First-principles data

- NaKPo (P4/nmm): DFT-PBEsol volume 36 Å³/atom
- MnPdLaGe₂ (I4̄m2): SevenNet-0 (machine-learned potential) volume 19 Å³/atom
- Zn₆PtPd₃ (P2₁/m): DFT (r2SCAN) volume 14 Å³/atom
- La₀.₅Sr₀.₅Rh₂Ge₂ (I4/mmm), randomly mixed alloy: DFT (r2SCAN) volume 19 Å³/atom
- RuCr₈ (R3̄): DFT (r2SCAN) volume 13 Å³/atom
- Al₄AsSbBi₂ (P2/m), under 2 GPa: DFT (r2SCAN) volume 23 Å³/atom
- Rb2VO3 (Cmcm): r2SCAN+U volume 17 Å³/atom
- Al₁₂RuY₄ (Im3̄m): DFT (r2SCAN) volume 19 Å³/atom